Simulation summary

Calculations on TlTaS₄ (space group C2/c) with r²SCAN+rVV10 yield a 6s-projected electron count per Tl site in the occupied bands of 1.9, a centroid of the occupied Tl 6s PDOS (E_VBM = 0) of -4.21 eV, a 6p-projected electron count per Tl site in the occupied bands of 0.9, a 5d-projected electron count per Ta site in the occupied bands of 3.6, a 3p-projected electron count per S site in the occupied bands of 4.4 and a centroid of the occupied S 3p PDOS (E_VBM = 0) of -2.92 eV.
With r²SCAN, we obtain for Rb8Au5Br (space group I-4) a 4p-projected electron count per Rb site in the occupied bands of 6.0, a band center ε_4p − EF of occupied Rb states of -13.25 eV, a 5d-projected electron count per Au site in the occupied bands of 9.9, a band center ε_5d − EF of occupied Au states of -4.24 eV, a 4p-projected electron count per Br site in the occupied bands of 5.8 and a band center ε_4p − EF of occupied Br states of -5.02 eV.
With r²SCAN, we obtain for La₂ZnScS₅ (space group Cmc2₁) a 3p-projected electron count per S site in the occupied bands of 4.8 and a band center ε_3p − EF of occupied S states of -4.66 eV.
With r²SCAN, we obtain for HfZr₃Sb₄ (space group P3m1) a 5p-projected electron count per Sb site in the occupied bands of 3.7 and a band center ε_5p − EF of occupied Sb states of -3.50 eV.
With r²SCAN, we obtain for Zr₂CoPTe (space group P6₃/mmc) a 5s-projected electron count per Te site in the occupied bands of 1.7, a band center ε_5s − EF of occupied Te states of -12.28 eV, a 5p-projected electron count per Te site in the occupied bands of 4.5 and a band center ε_5p − EF of occupied Te states of -3.94 eV.
Calculations on NiPd4Pt (space group C2/m) with r²SCAN yield a 3d-projected electron count per Ni site in the occupied bands of 8.6, a band center ε_3d − EF of occupied Ni states of -2.55 eV, a 4d-projected electron count per Pd site in the occupied bands of 9.3, a band center ε_4d − EF of occupied Pd states of -2.77 eV, a 5d-projected electron count per Pt site in the occupied bands of 9.0 and a band center ε_5d − EF of occupied Pt states of -3.22 eV.
With r²SCAN, we obtain for Mg₂ZnAl (space group Cm) a 3d-projected electron count per Zn site in the occupied bands of 10, a band center ε_3d − EF of occupied Zn states of -7.71 eV, a 3p-projected electron count per Al site in the occupied bands of 3.2 and a band center ε_3p − EF of occupied Al states of -3.28 eV.
Calculations on potassium tetrafluoroaurate(III) (KAuF₄) (space group I4/mcm) with r²SCAN yield a 3p-projected electron count per K site in the occupied bands of 6.0, a centroid of the occupied K 3p PDOS (E_VBM = 0) of -9.91 eV, a 5d-projected electron count per Au site in the occupied bands of 8.6, a centroid of the occupied Au 5d PDOS (E_VBM = 0) of -2.65 eV, a 2p-projected electron count per F site in the occupied bands of 5.6 and a centroid of the occupied F 2p PDOS (E_VBM = 0) of -2.64 eV.
With r²SCAN, we obtain for La₆Sn₃O₂ (space group I4/mmm) a 5d-projected electron count per La site in the occupied bands of 1.8, a band center ε_5d − EF of occupied La states of -2.29 eV, a 4f-projected electron count per La site in the occupied bands of 0.2, a band center ε_4f − EF of occupied La states of -2.16 eV, a 5s-projected electron count per Sn site in the occupied bands of 1.4 and a band center ε_5s − EF of occupied Sn states of -6.93 eV.
With r²SCAN, we obtain for CaNi₂Si₂ (space group I4/mmm) a 3d-projected electron count per Ni site in the occupied bands of 8.9, a band center ε_3d − EF of occupied Ni states of -2.37 eV, a 3p-projected electron count per Si site in the occupied bands of 3.3 and a band center ε_3p − EF of occupied Si states of -3.43 eV.
With r²SCAN, we obtain for RbBa₂IO₆ (space group R3̄) a 2p-projected electron count per O site in the occupied bands of 5.2 and a centroid of the occupied O 2p PDOS (E_VBM = 0) of -1.84 eV.
With r²SCAN, we obtain for Mg₃MnPd₄ (space group P4/mmm) a 3d-projected electron count per Mn site in the occupied bands of 5.4, a band center ε_3d − EF of occupied Mn states of -3.44 eV, a 4d-projected electron count per Pd site in the occupied bands of 9.6 and a band center ε_4d − EF of occupied Pd states of -3.35 eV.
Calculations on La6PdAu2 (space group P21/c) with r²SCAN yield a 5d-projected electron count per Au site in the occupied bands of 9.5 and a band center ε_5d − EF of occupied Au states of -5.10 eV.
Calculations on Fr₂ZnSe₂ (space group Ibam) with r²SCAN+rVV10 yield a 3d-projected electron count per Zn site in the occupied bands of 10, a centroid of the occupied Zn 3d PDOS (E_VBM = 0) of -5.89 eV, a 4p-projected electron count per Se site in the occupied bands of 5.3 and a centroid of the occupied Se 4p PDOS (E_VBM = 0) of -1.18 eV.
With r²SCAN, we obtain for Y₃IrCu₃ (space group C2/m) a 4d-projected electron count per Y site in the occupied bands of 2.1, a band center ε_4d − EF of occupied Y states of -2.21 eV, a 5d-projected electron count per Ir site in the occupied bands of 8.3, a band center ε_5d − EF of occupied Ir states of -2.60 eV, a 3d-projected electron count per Cu site in the occupied bands of 9.7 and a band center ε_3d − EF of occupied Cu states of -3.25 eV.
With r²SCAN+U, we obtain for Mn₄O₇F (space group Cc) a 3d-projected electron count per Mn site in the occupied bands of 4.8, a centroid of the occupied Mn 3d PDOS (E_VBM = 0) of -4.50 eV, a 2p-projected electron count per O site in the occupied bands of 4.9, a centroid of the occupied O 2p PDOS (E_VBM = 0) of -3.69 eV, a 2p-projected electron count per F site in the occupied bands of 5.6 and a centroid of the occupied F 2p PDOS (E_VBM = 0) of -5.90 eV.